Simulation summary

When Ba2InZrO6 (space group P4/mmm) is calculated with HSE06, the calculated band gap in one spin channel is 5.20 eV.
We ran r2SCAN on TlZnAsO$_{4}$ (space group P2$_{1}$) and found that its K$_{0}$ is 42 GPa.
When Ca$_{4}$ZnIn$_{2}$ (space group R$\bar{3}$m) is calculated with r2SCAN, the interband imaginary permittivity ε″ at 0.5 eV is 53, the interband imaginary permittivity ε″ at 0.75 eV is 38, the interband imaginary permittivity ε″ at 1 eV is 30, the interband imaginary permittivity ε″ at 1.25 eV is 21, the interband imaginary permittivity ε″ at 1.5 eV is 17 and the interband imaginary permittivity ε″ at 2 eV is 12.
When Ti$_{2}$Ta$_{3}$B$_{6}$ (space group Amm2) is calculated with r2SCAN, the ρ is 10.24 g cm⁻³, the energy above the convex hull of competing phases is 7 meV per atom, the atomization energy per atom is 7.36 eV/atom and the DOS(E$_{F}$) is 0.19 per eV per atom.